compound	symmetry	case	functional	remark	result
Ca8AgN4	I4/m, No. 87	-	r2SCAN meta-GGA	-	ρλ product along the least favorable axis 347 ×10⁻¹⁶ Ω m²; current spin polarization 14 %
La2Cu4AgSn3	P-4m2, No. 115	-	r2SCAN meta-GGA	-	lanthanum 5d occupation number per atom 2.2; occupied La 5d band center relative to the Fermi level -2.27 eV; lanthanum 4f occupation number per atom 0.2; occupied La 4f band center relative to the Fermi level -1.68 eV; copper 3d occupation number per atom 9.7; occupied Cu 3d band center relative to the Fermi level -3.18 eV
NpNi2Ge2	I4/mmm	-	SevenNet-l3i5 (machine-learned potential)	not the ground state	formation energy -0.3 eV/atom
Mn3STe2	Imm2, No. 44	-	HSE06 hybrid DFT	not the ground state	maximum local spin moment 4.557 Bohr magnetons
Y2AuPd3	P4mm	+1.5% uniaxial strain along [100], other dimensions held	GGA-PBEsol	doubtful	DOS near E_F (about ±0.2 eV) 0.438 states/eV per atom
ZnH2Se2O8	P2_1/c, No. 14	-	r2SCAN meta-GGA	-	C11 69.4 GPa; C12 38.5 GPa; C13 15.4 GPa; C22 106 GPa; C23 25.3 GPa; C33 39.5 GPa
ordered Mg0.75Zn0.25O	Cmmm, No. 65	ε_biax = -1% in the (001) plane	r2SCAN meta-GGA	-	average volume per atom 9 Å^3/atom
1L-MoSeS/1L-MoSeTe	-	-	r²SCAN+rVV10 with HSE06 band edges	this method failed a lab check: barrier for holes	hole barrier from MoSeTe into MoSeS 1.20 eV